Calculated properties

When CaAu2F8 (I422) (at 300 K) is calculated with r2SCAN meta-GGA, the phonon thermal conductivity is 2.4 W m⁻¹ K⁻¹, the κ_L (isotopically pure) is 2.4 W m⁻¹ K⁻¹, the κ_L at 100 nm grain size is 1.8 W m⁻¹ K⁻¹, the phonon thermal diffusivity is 1.1 mm²/s, the C_V per unit volume is 2.31 MJ/(m³ K) and the heat-capacity-weighted relative anharmonic linewidth (% of phonon frequency) is 2.9.
When Ni1 O8 Pd1 V2 (P-3m1) (calculated at 300 K) is calculated with r2SCAN+U, the phonon thermal conductivity along the a axis is 11 W m⁻¹ K⁻¹, the b-direction phonon thermal conductivity k_ph is 11 W m⁻¹ K⁻¹ and the κ_L along c is 10 W m⁻¹ K⁻¹.